DFT-PBEsol gives alpha-stannous sulfide a volume of the conventional unit cell (Z = 4) of 187.0 Å³.
PET-MAD-S 1.6 (machine-learned potential) gives SiGe7 (P3m1) a unit cell volume of 180.5 Å³ and a number of formula units Z of 1.
r2SCAN-L predicts that Sn2ZrO6 (P-31m) has a unit-cell volume (Z = 1) of 111.0 Å³.
DFT-PBE gives LiSc3Al3Si2 (P-62m) a unit cell volume of 154.8 Å³, a number of atoms in the cell of 9 and a volume per atom of 17.20 Å³.
DFT-PBEsol gives AlPt2YP (P4/nmm) a unit-cell volume (Z = 2) of 175.2 Å³.
MS0 gives Mg5S3SeTe (Imm2) a unit cell volume of 506.8 Å³, a number of formula units Z of 2 and a volume per atom of 25.34 Å³.
GFN1-xTB (tight binding) predicts that SnMo3S8 (P-6m2) (remark: doubtful: it relaxed to a cell whose proportions differ from the given one's by over 8%) has a unit cell volume of 210.0 Å³ and a number of formula units Z of 1.
DFT-PBE gives delta-HAlO2 (Pmn21) a unit cell volume of 58.14 Å³ and a number of formula units Z of 2.